Computed values

gugiaite (Ca2BeSi2O7) was studied in r²SCAN (remark: signs depend on the cell's orientation), where its d14 coefficient for second-harmonic generation equals -0.09 pm/V.
AgB3O5 (space group #33) was studied in r²SCAN (remark: signs depend on the cell's orientation), where its d31 coefficient for second-harmonic generation equals -1.43 pm/V, its d33 coefficient for second-harmonic generation equals -0.93 pm/V and its d32 coefficient for second-harmonic generation equals 0.75 pm/V.
AuGeP (space group #5) was studied in r²SCAN (remark: signs depend on the cell's orientation), where its d23 coefficient for second-harmonic generation equals -249 pm/V, its d16 coefficient for second-harmonic generation equals 89.7 pm/V, its d22 coefficient for second-harmonic generation equals 68.5 pm/V and its d14 coefficient for second-harmonic generation equals 12.2 pm/V.
Within r²SCAN, BeGeAsP (space group #9) (remark: signs depend on the cell's orientation) is found to have a d31 coefficient for second-harmonic generation of -39.1 pm/V, a d32 coefficient for second-harmonic generation of 39.0 pm/V, a d11 coefficient for second-harmonic generation of 19.6 pm/V, a d12 coefficient for second-harmonic generation of -2.56 pm/V, a d13 coefficient for second-harmonic generation of 2.27 pm/V and a d33 coefficient for second-harmonic generation of 0.30 pm/V.
Within r²SCAN, Rb2SnO2 (space group P212121) (remark: signs depend on the cell's orientation) is found to have a d14 coefficient for second-harmonic generation of 1.84 pm/V.
Within r²SCAN, MgZnS2 (space group #8) (remark: signs depend on the cell's orientation) is found to have a d31 coefficient for second-harmonic generation of -2.57 pm/V, a d11 coefficient for second-harmonic generation of -2.37 pm/V, a d12 coefficient for second-harmonic generation of 2.25 pm/V, a d33 coefficient for second-harmonic generation of 0.87 pm/V, a d32 coefficient for second-harmonic generation of 0.74 pm/V and a d13 coefficient for second-harmonic generation of -0.21 pm/V.
AuScS2 (space group #160) was studied in r²SCAN (remark: signs depend on the cell's orientation), where its d33 coefficient for second-harmonic generation equals -41.2 pm/V, its d31 coefficient for second-harmonic generation equals -20.5 pm/V and its d22 coefficient for second-harmonic generation equals 2.85 pm/V.
Within r²SCAN, Ag4TiS4 (space group I-42m) (remark: signs depend on the cell's orientation) is found to have a d14 coefficient for second-harmonic generation of 50.4 pm/V.
Within r²SCAN, Ba2TeO5 (space group #5) (remark: signs depend on the cell's orientation) is found to have a d22 coefficient for second-harmonic generation of 0.90 pm/V, a d16 coefficient for second-harmonic generation of 0.58 pm/V, a d23 coefficient for second-harmonic generation of 0.54 pm/V and a d14 coefficient for second-harmonic generation of 0.54 pm/V.
SrPbSiO4 (space group #19) was studied in r²SCAN (remark: signs depend on the cell's orientation), where its d14 coefficient for second-harmonic generation equals -1.78 pm/V.
Se2O2F2 (space group C2) was studied in r²SCAN (remark: signs depend on the cell's orientation), where its d16 coefficient for second-harmonic generation equals -21.7 pm/V, its d22 coefficient for second-harmonic generation equals -10.6 pm/V, its d14 coefficient for second-harmonic generation equals 4.07 pm/V and its d23 coefficient for second-harmonic generation equals 1.12 pm/V.
Within r²SCAN, La2CuSbS5 (space group #46) (remark: signs depend on the cell's orientation) is found to have a d33 coefficient for second-harmonic generation of -15.8 pm/V, a d32 coefficient for second-harmonic generation of -10.5 pm/V and a d31 coefficient for second-harmonic generation of 9.98 pm/V.